Calculated properties

crystal, space group, case, method, remark, result
(11-20)-oriented GaBSb2 surface, "P3m1, no. 156", 7.9-Å-thick slab, PBE+D3, doubtful: it includes the strain energy of another functional's geometry, specific surface energy 0.50 J m⁻²
LiMg3Pt2As, Cmme, -, r2SCAN, -, mass density 7.40 g/cm3; energy above the lowest-energy combination of other phases 187 meV/atom; atomization energy per atom 3.71 eV/atom; electronic density of states at the Fermi level N(E_F) 0.25 per eV per atom
AgCuSi, P63/mmc, -, PET-MAD-S 1.6 (machine-learned potential), -, modulus of rigidity (Hill average) 12.35 GPa; Young's modulus (Voigt–Reuss–Hill average) 35.69 GPa; C11 169.1 GPa; C12 98.38 GPa; C13 91.07 GPa; C33 109.5 GPa
sphalerite-type CdTe, -, "(001) biaxial strain, ε = +1%", PET-MAD-S 1.6 (machine-learned potential), -, lowest ω_opt(Γ) (< 0 if imaginary) 131.6 cm⁻¹
Tl3Cr(O2)4, "I-42m, no. 121", -, r2SCAN+U, -, total magnetic moment per atom 0.00 μ_B/atom
(C4H8O2)(Cl2), "C2/m, no. 12", -, revPBE+D3, -, mass density 1.57 g/cm3
(100)-oriented o-HfO2 surface, "Pca21, no. 29", 10.4-Å-thick slab, PBEsol, -, VBM depth below vacuum 7.18 eV
CsRh2PbBi, P4/nmm, -, r2SCAN, -, current spin polarisation (positive for majority spin) 0.0 %; min. plasma freq. over all directions 0.64 eV; free-carrier plasma frequency along the direction where it is highest 3.31 eV; ρ × λ 36.5 10⁻¹⁶ Ω m²; ρλ along the best axis 24.9 10⁻¹⁶ Ω m²; worst-axis ρλ product 538.1 10⁻¹⁶ Ω m²
(11-20)-oriented ordered Hg0.5Zn0.5Se0.5Te0.5 surface, "R3m, no. 160", 4.2-Å-thick slab, PBE, -, surface electron affinity (EA) 3.02 eV
Hf2AuBe2, "I4/mmm, no. 139", -, r2SCAN, -, formation energy per atom 0.12 eV/atom
SeAtI, "Cm, no. 8", -, r2SCAN+rVV10, -, mass density 6.21 g/cm3
Rb2Ni3As4, Fmmm, -, r2SCAN+rVV10, -, total magnetic moment per atom 0.00 μ_B/atom
AgCdN, "P-6m2, no. 187", -, PBEsol, -, C33 260.5 GPa; C44 14.58 GPa
HfZr2, "P6/mmm, no. 191", -, PBEsol, -, thermal pressure coefficient at room temperature (PBEsol) 2.32 MPa/K
Th7B2C3, "P2/m, no. 10", -, r2SCAN, -, formation energy per atom -0.34 eV/atom
LiSr2SbO, P4/mmm, -, r2SCAN, -, theoretical band-gap energy 0.36 eV